First-principles data

Zn0.25Mg0.75Se/Hg0.3125Cd0.6875S on InP(001) by HSE06 with spin–orbit coupling → barrier height for electrons going from Zn₀.₂₅Mg₀.₇₅Se to Hg₀.₃₁₂₅Cd₀.₆₈₇₅S -1.368 eV, barrier height for holes going from Zn₀.₂₅Mg₀.₇₅Se to Hg₀.₃₁₂₅Cd₀.₆₈₇₅S -0.267 eV, calculated band gap Eg of Zn₀.₂₅Mg₀.₇₅Se 3.108 eV, calculated band gap Eg of Hg₀.₃₁₂₅Cd₀.₆₈₇₅S 1.474 eV
InAs₀.₈₇₅Sb₀.₁₂₅/In₀.₈₁₂₅Al₀.₁₈₇₅As heterostructure, coherently strained to (001)-oriented AlSb by HSE06 with spin–orbit coupling → barrier height for electrons going from InAs₀.₈₇₅Sb₀.₁₂₅ to In₀.₈₁₂₅Al₀.₁₈₇₅As 0.218 eV, barrier height for holes going from InAs₀.₈₇₅Sb₀.₁₂₅ to In₀.₈₁₂₅Al₀.₁₈₇₅As 0.123 eV, calculated band gap Eg of InAs₀.₈₇₅Sb₀.₁₂₅ 0.102 eV, calculated band gap Eg of In₀.₈₁₂₅Al₀.₁₈₇₅As 0.443 eV